GdPaMn4Si4 in P4/mmm was studied in DFT-r2SCAN, where its ΔE_hull equals 0.0 meV atom⁻¹, its cohesive energy per atom equals 4.77 eV per atom, its DOS at the Fermi level equals 0.54 per eV per atom, its γ_band equals 12.8 mJ/(mol K²), its mass per unit volume equals 7.18 g/cm3 and its ΔH_f (incl. SOC) equals -0.584 eV per atom.